Simulation summary

[HSE06] Cd3Be2Se4Te (R3m): ΔEf = -0.61 eV/atom
[PBEsol] NiCuAl2 (P4/mmm): ΔEf = -0.45 eV/atom